| Formula | Symmetry | Case | Functional | Result | measured |
|---|---|---|---|---|---|
| CaMg2Sb2 | No. 164 | - | GLLB-SC | direction-averaged hole mass m_h (harmonic mean) 0.266 m_e | - |
| B2CeOs3 | No. 191 | compare: mixture | LDA | V_0 (LDA) 13.00 Å³ per atom; LDA formation energy -0.339 eV per atom | - |
| AgNaO | No. 67 | - | HSE06 | theoretical energy band gap 2.0 eV | - |
| AlCo3SnTi2 | No. 160 | - | PBE | theoretical min. direct gap 0.60 eV | - |
| AgAlNi | No. 107 | - | PBEsol | C13 121.6 GPa; C33 175.4 GPa; C44 84.39 GPa; Drude ħω_p (rms average over x, y and z) 6.645 eV; ħω_p,ab 6.994 eV; Drude ħω_p (c-axis component) 5.885 eV | - |
| cubic AsB | - | uniaxially strained by -0.75% along [110] | optB88-vdW | theoretical energy band gap 1.3 eV | unstrained AsB (zincblende, F-43m): band gap = 1.82 eV |
| Cs2PdSb2 | No. 87 | - | HSE06 | theoretical min. direct gap 1.19 eV | - |
| AlB6Ta2 | No. 191 | - | PBE | formation energy per atom -0.4 eV per atom | - |
| orthorhombic BMo | - | (001)-oriented surface, 7.7 Å thick layer | PBEsol | mean nearest-neighbour distance 2.031 Å; z_max − z_min of the slab's atomic positions 6.054 Å; shortest interatomic distance 1.792 Å | - |
| La4O15SrTi4 | No. 150 | (0001)-oriented surface | PBEsol | surface energy γ 0.8 J/m^2 | - |
| BLi5O4 | No. 59 | - | HSE06 | theoretical min. direct gap 7.31 eV | - |
| Ba2N | No. 162 | - | r2SCAN | mass density 5.25 g/cm³; energy relative to competing phases 190 meV/atom; energy of cohesion 3.35 eV per atom; DOS at the Fermi level 0.06 per eV per atom | - |